crystal  space group  system  functional  remark  result
ZnCdSeS  P3m1, #156  electron carriers  r2SCAN + SOC  -  Seebeck coefficient at 900 K and a carrier concentration of 1e+18 cm⁻³ -398 μV K⁻¹; Seebeck coefficient at 900 K and a carrier concentration of 1e+19 cm⁻³ -210 μV K⁻¹; Seebeck coefficient at 900 K and a carrier concentration of 1e+20 cm⁻³ -76 μV K⁻¹
Pd-In compound Pd₃In  Fm-3m, #225  -  DFT-r2SCAN  -  theoretical density 11.18 g/cm³; average nearest-neighbour interatomic distance 2.756 Å; cell length a 6.366 Å; ⟨d⟩ from the In site to its 8 NNs 2.756 Å
Ag2BeSnS4  I-4  Co on Sn's site  r2SCAN with HSE06 band edges  -  zero-phonon line for electron capture in charge state 0 1.27 eV; d_FC (electron capture, initial charge state 0) 0.13 eV; free-to-bound emission peak (radiative electron capture, initial q = 0) 1.15 eV; emission linewidth at 300 K for electron capture by the 0 charge state 0.19 eV
Ir-Cu compound IrCu  C2/m, #12  -  PET-OMat-S (machine-learned potential)  -  volume per atom 13 Å^3/atom
Ta-Mo-Co compound TaMoCo₆  Pmm2, #25  -  DFT-r2SCAN  -  ħω_p 2.57 eV; r.m.s. Fermi speed 2.46 ×10⁵ m/s; electrical resistivity times electron MFP 19.8 ×10⁻¹⁶ Ω m²; minimum unscreened plasma frequency 1.79 eV; maximum plasma frequency 3.33 eV; resistivity × MFP along the best axis 12.1 ×10⁻¹⁶ Ω m²
cesium thallium cerium fluoride CsTl₂CeF₆  P2₁/c, #14  -  r2SCAN+U  -  energy above hull (E_hull) 62 meV/atom; theoretical density 5.79 g/cm³
L12 Ag₃Mg  -  -  r2SCAN with the coupling to phonons  -  r2SCAN Sommerfeld coefficient 3.13 mJ/(mol K²)
CdTe (001) covered by PdSb₂  -  -  r2SCAN with HSE06 band edges  this method failed its lab check  n-type SBH 0.45 eV; p-type SBH 0.80 eV
BiTeO₄  Cc, #9  -  DFT-HSE06  -  high-frequency dielectric constant 4.99; RI 2.23; optical birefringence 0.141; reflectivity below the band gap 0.146; electronic polarizability 11.5 Å³ per formula unit
Mg-Pt-Bi compound Mg₆PtBi₂  P-62m, #189  -  DFT-r2SCAN  -  volume per atom 23 Å^3/atom
iron indium tin oxide FeIn₂SnO₆  P1, #1  -  r2SCAN+U shifted to the HSE06 gap  -  calculated E_onset − E_g 2.09 eV; threshold energy for direct absorption of 10 per micrometer 3.85 eV; coefficient of direct absorption for 589 nm light 0.35 per μm; ideal PCE at 0.5 μm absorber thickness (direct transitions only) 5.9 %
ZnTi₀.₇₅Ge₀.₂₅O₃  R-3, #148  substitutionally disordered alloy  DFT-r2SCAN  -  volume per atom 10 Å^3/atom
La3Cu2In3  P-62m  -  DFT-r2SCAN  -  abs. cross section per particle volume (small sphere in water, 400–700 nm) 20 μm²/μm³; abs. cross section per particle volume (small sphere in water, 700–1350 nm) 4.7 μm²/μm³
C₉H₁₄ClNO₄  P-1, #2  -  r2SCAN+rVV10  -  calculated VBM–CBM gap 4.7 eV
Hf-Rh-Zn compound Hf₅Rh₄Zn  P4/mmm, #123  -  DFT-r2SCAN  -  abs. cross section per particle volume (small sphere in water, 400–700 nm) 20 μm²/μm³; abs. cross section per particle volume (small sphere in water, 700–1350 nm) 5.8 μm²/μm³
AlB₄N₅  I-4, #82  -  MS-PBEl  -  calculated VBM–CBM gap 4.3 eV
Ba3Cu4Sb4  C2/m  -  r2SCAN with the coupling to phonons  -  r2SCAN Sommerfeld coefficient 5.37 mJ/(mol K²)
nickel boride Ni₃₇B₃₆  C2, #5  (001)-oriented surface, ISPIN = 1  DFT-r2SCAN  -  E_surf 1.6 J/m²
Mg-Zr-Pt compound MgZr₂Pt  P4mm, #99  -  DFT-r2SCAN  -  absorptive part of the interband relative permittivity at 0.5 eV 26; absorptive part of the interband relative permittivity at 0.75 eV 29; absorptive part of the interband relative permittivity at 1 eV 43; absorptive part of the interband relative permittivity at 1.25 eV 47; absorptive part of the interband relative permittivity at 1.5 eV 37; absorptive part of the interband relative permittivity at 2 eV 23
beta-Sr2SiO4  P21/c  Fe on Sr's site, site 4e at 0.31 0.16 0.08, in the growth that favours it most  r2SCAN with HSE06 band edges  -  formation energy (charge 0, Fermi level at VBM) 1.49 eV; formation energy (charge -1, Fermi level at VBM) 5.68 eV; formation energy (charge -2, Fermi level at VBM) 11.56 eV; formation energy (charge -3, Fermi level at VBM) 18.05 eV
In₀.₅Al₀.₅P/In₀.₅Ga₀.₅P(001) heterojunction with an interfacial N_P defect  -  0.78×10¹⁴ cm⁻²  DFT-r2SCAN  -  interfacial segregation energy relative to bulk In₀.₅Ga₀.₅P -0.63 eV; interfacial segregation energy relative to bulk In₀.₅Al₀.₅P 0.00 eV; band offset shift (In₀.₅Al₀.₅P − In₀.₅Ga₀.₅P) 0.00 eV
Sc-Hf-Zn compound Sc₂HfZn₃  P4/mmm, #123  -  DFT-r2SCAN  -  optical reflectivity R at 450 nm 48 %; optical reflectivity R at 550 nm 53 %; optical reflectivity R at 633 nm 52 %; optical reflectivity R at 650 nm 52 %
hafnium aluminum nitride Hf₆Al₆N  Fd-3m, #227  -  DFT-r2SCAN  -  real part of the dielectric function at 633 nm 5.6; imaginary permittivity ε″ at 633 nm 19
barium silicide BaSi₂  Pnma, #62  Be_Si center (site 3 of 3), 1 out of 16  DFT-r2SCAN  -  calculated occupied-unoccupied gap 0.081 eV